rhombohedral Zr₃Co₇Ni₂ in R3̄m, no. 166 was studied in r2SCAN+SOC, where its Ni orbital magnetic moment (spin quantization axis along c) equals 0.008 μB and its orbital moment of Ni for a-axis magnetisation equals 0.003 μB. The point defect Mnᵢ in 2H-MoS₂ was studied in r2SCAN+rVV10 with HSE06 band edges, where its number of unpaired electrons (q = +2) equals 5, its number of unpaired electrons (q = +1) equals 4 and its number of unpaired electrons (q = -2) equals 1. monoclinic RbNa₂CrF₆ in P2₁/c, no. 14 was studied in r2SCAN+U, where its convex hull distance ΔE_hull equals 72 meV per atom and its mass per unit volume equals 3.39 g/cm^3. Within r²SCAN, cubic MgTaCoIr in F4̄3m, no. 216 is found to have a relative change in magnetic moment per unit volumetric strain, (dM/M)/(dV/V) of 1.16 and a hydrostatic bulk modulus of 197 GPa. Within r2SCAN+U, monoclinic K₂NaUBr₆ in P2₁/c, no. 14 is found to have an enthalpy of formation of -1.9 eV per atom. Rb2RhNp3O12 in P-1 was studied in r²SCAN, where its 300 K effective density of valence-band states NV equals 1.4e+20 cm⁻³, its energy separation to the next valence band of the same spin equals 0.03 eV and its energy distance to the opposite-spin VBM equals 0.10 eV. Within r²SCAN, orthorhombic CaIrIn₂Ga₂ in Pmma, no. 51 is found to have a ħω_p of 3.56 eV, a root-mean-square Fermi velocity of 7.17 ×10⁵ m/s, an electrical resistivity times electron MFP of 29.2 ×10⁻¹⁶ Ω m², a ħω_p,min of 2.99 eV, a max. plasma freq. of 4.34 eV and a ρλ along the most favorable axis of 19.4 ×10⁻¹⁶ Ω m². orthorhombic TiMnCoPt in Pmmm, no. 47 was studied in r²SCAN, where its saturation magnetization equals 0.87 T and its spin polarization at the Fermi level equals -60 %. orthorhombic SrNi₆In₆ in Immm, no. 71 was studied in r²SCAN, where its product of resistivity and electron mean free path along the least favourable axis equals 27.3 ×10⁻¹⁶ Ω m². Within r²SCAN, the orthorhombic TiW(001) surface in Amm2, no. 38 (top layer Ti, then 3 W) is found to have a workfunction of 4.7 eV. Within r2SCAN+rVV10, Sb2AsP in Pm is found to have a N(EF) of 0.087 per eV per atom. ZrTi2N in Cmmm was studied in PBEsol, where its resistivity ρ at 300 K equals 17 μΩ cm. Within r²SCAN, the Au_Si–Fᵢ complex in Si is found to have a binding energy Eb (Au_Si• + Fᵢ• -> (Au_Si-Fᵢ)••, energy released on pairing) of 0.43 eV, a binding energy Eb (Au_Si× + Fᵢ• -> (Au_Si-Fᵢ)•, energy released on pairing) of 0.54 eV, a binding energy Eb (Au_Si′ + Fᵢ• -> (Au_Si-Fᵢ)×, energy released on pairing) of 0.85 eV and a binding energy Eb (Au_Si× + Fᵢ′ -> (Au_Si-Fᵢ)′, energy released on pairing) of 0.76 eV. Within r2SCAN+rVV10, orthorhombic Ba₃Au₃As₂ in Cmcm, no. 63 is found to have an absorption cross section per unit volume of a small sphere in water from 400 to 700 nm of 16 μm²/μm³ and an absorption cross section per unit volume of a small sphere in water from 700 to 1350 nm of 3.9 μm²/μm³. Ag2CuSbTe4 in I-42m was studied in the Boltzmann equation for a metal (on r2SCAN's electron-phonon coupling, with PBEsol's spin-orbit correction), where its electron MFP at 300 K (r²SCAN, incl. SOC correction if any) equals 5.6 nm, its intrinsic (phonon-limited) resistivity ρe-ph at T = 300 K (r²SCAN plus SOC correction, if any) equals 135.68 μΩ cm, its r2SCAN square-wire resistivity ρ (w = 8 nm, T = 300 K, any SOC correction included) equals 178.6 μΩ cm, its Drude relaxation time at 300 K (r2SCAN, with any spin-orbit correction) equals 15.6 fs, its electrical resistivity anisotropy ratio (max/min) equals 1.70 and its phonon-limited electrical resistivity at 300 K in the lowest-resistivity direction equals 117.00 μΩ cm. Within r2SCAN+rVV10 with HSE06 band edges, Fddd SrN₆ (011) contacted by Pm3̄m RuAl (110) (remark: this method failed a lab check: a barrier's change between two metals on one substrate) is found to have a ΦBn of 2.20 eV and a ΦBp of 2.71 eV.